First-principles data

vdW-DF-C09 predicts that Pb₂HgTe₃ (No. 71) has a unit cell volume of 383.3 Å³ and a number of formula units Z of 2.
LDA predicts that Ca₂Sn (No. 62) (remark: doubtful: it relaxed to a cell whose proportions differ from the given one's by over 8%) has a unit-cell volume (12 atoms) of 351.3 Å³ and a volume per atom of 29.28 Å³.
PBEsol gives HfZrO₄ (No. 65) a conventional cell volume of 150.4 Å³ and a number of atoms in the cell of 12.
r²SCAN gives As2P (P1) a cell volume V of 139.5 Å³ and a number of formula units Z of 2.
PBEsol gives K3SiH7 (P4/mbm) a conventional cell volume (Z = 2) of 296.2 Å³ and a volume per atom of 13.46 Å³.
PBEsol predicts that CrVO4-type InVO₄ has a unit cell volume of 325.7 Å³ and a number of atoms in the cell of 24.
PET-OMat-S (machine-learned potential) gives awaruite (Ni₃Fe) a unit cell volume (Z = 1) of 44.03 Å³.
PBEsol predicts that Ge₄Te₃Se (No. 221) has a cell volume (8 atoms) of 197.9 Å³.
r²SCAN gives BaPt₅In₂ (No. 44) a conventional cell volume of 325.6 Å³, a number of atoms in the cell of 16 and a volume per atom of 20.35 Å³.
GFN1-xTB (tight binding) gives In₄P₂AsSb (No. 115) a unit cell volume of 229.2 Å³ and a number of formula units Z of 1.
r²SCAN gives KCuCl3 (Pnma) a cell volume V of 470.8 Å³ and a number of atoms in the cell of 20.
r²SCAN predicts that ZrGa₂Al (No. 119) has a unit cell volume (8 atoms) of 138.1 Å³ and a volume per atom of 17.26 Å³.
r2SCAN+rVV10 predicts that CdSb₂S₄ (No. 12) has a unit-cell volume (14 atoms) of 376.9 Å³.
WC predicts that Ga2AlAs2P (P3m1) has a unit cell volume (12 atoms) of 265.8 Å³.
PBEsol predicts that WPt (No. 51) has a volume of the conventional unit cell (4 atoms) of 60.26 Å³.
MACE-MPA-0 (machine-learned potential) predicts that AlIn₃PAs₂Sb (No. 6) has a unit cell volume of 228.1 Å³ and a number of formula units Z of 1.
PBE gives FeCoBeSi (P4/nmm) a volume of the conventional unit cell of 77.44 Å³ and a number of atoms in the cell of 8.
rev-vdW-DF2 gives Mg₂Ga₂SeS₄ (No. 164) a unit cell volume (Z = 1) of 188.5 Å³.
r2SCAN+rVV10 gives K₂Li₃I₅ (No. 12) a unit cell volume of 672.8 Å³ and a number of formula units Z of 2.
LDA gives NaInS₂ (No. 166) a volume of the unit cell (hexagonal axes, Z = 3) of 242.2 Å³.
LDA gives Bi₄Se₄Br₃Cl (No. 8) a unit cell volume of 701.8 Å³, a number of formula units Z of 2 and a volume per atom of 29.24 Å³.
r²SCAN predicts that NiRh₃Pt₁₂ (No. 123) has a cell volume of 236.6 Å³ and a number of atoms in the cell of 16.
HSE06 gives Ta₄Pd₃Pt₃ (No. 65) a conventional cell volume of 317.5 Å³ and a number of atoms in the cell of 20.
r2SCAN+rVV10 gives In2Cr3O8 (C2/m) a unit cell volume (26 atoms) of 286.5 Å³.